## diamond cubic Si in Fd$\bar{3}$m, nearest-neighbor N$_{Si}$–O$_{i}$ pair
DFT-HSE06 results
remark: shallow levels aren't counted
upper limit of the stable charge-state range: 1 e
lowest stable net charge: -1 e

## zinc-blende GaAs, nearest-neighbor As$_{Ga}$–V$_{Ga}$ pair
DFT-HSE06 results
remark: As_Ga–v_Ga(+1) can rearrange into a lower defect; As_Ga–v_Ga can rearrange into a lower defect; shallow levels aren't counted
upper limit of the stable charge-state range: 1 e

## ordered Hf$_{0.5}$Zr$_{0.5}$O$_2$ in Pc, nearest-neighbor Si$_{Hf}$–W$_{Hf}$ pair, alloy with ordered site occupancy
DFT-HSE06 results
remark: shallow levels aren't counted
upper limit of the stable charge-state range: 3 e

## 2H-WS$_2$ in P6$_3$/mmc, nearest-neighbor Mo$_{W}$–H$_{i}$ pair
DFT-HSE06 results
remark: shallow levels aren't counted
upper limit of the stable charge-state range: 1 e
lowest stable net charge: -1 e

## hexagonal GaN, nearest-neighbor Al$_{Ga}$–Mg$_{Ga}$ pair
DFT-HSE06 results
remark: shallow levels aren't counted
upper limit of the stable charge-state range: 0 e
lowest stable net charge: -1 e

## C in Fd$\bar{3}$m, nearest-neighbor Si$_{C}$–V$_{C}$ pair
DFT-HSE06 results
remark: shallow levels aren't counted
upper limit of the stable charge-state range: 1 e
lowest stable net charge: -2 e

## m-HfO$_2$, nearest-neighbor Lu$_{Hf}$–S$_{O}$ pair
DFT-HSE06 results
remark: Lu_Hf–S_O(+7) may not be converged; a level of Lu_Hf–S_O may be missing; shallow levels aren't counted
upper limit of the stable charge-state range: 7 e

## 4H-SiC in P63mc, S on C's site next to interstitial N
DFT-HSE06 results
remark: shallow levels aren't counted
upper limit of the stable charge-state range: 1 e
lowest stable net charge: -1 e

## wurtzite ZnO in P6$_3$mc, nearest-neighbor Cl$_{O}$–V$_{Zn}$ pair
DFT-HSE06 results
remark: shallow levels aren't counted
upper limit of the stable charge-state range: 1 e
lowest stable net charge: -1 e

## Ge-I, nearest-neighbor C$_{Ge}$–S$_{Ge}$ pair
DFT-HSE06 results
remark: shallow levels aren't counted
upper limit of the stable charge-state range: 1 e
lowest stable net charge: 0 e

## zinc-blende ZnSe in F$\bar{4}$3m, point defect H$_{i}$
DFT-HSE06 results
remark: shallow levels aren't counted
upper limit of the stable charge-state range: 1 e
lowest stable net charge: -1 e

## CuAu-I ordered In$_{0.5}$Ga$_{0.5}$As, nearest-neighbor Si$_{Ga}$–H$_{i}$ pair, alloy with ordered site occupancy
DFT-HSE06 results
remark: Si_Ga–H_i(+2) can rearrange into a lower defect; shallow levels aren't counted
upper limit of the stable charge-state range: 2 e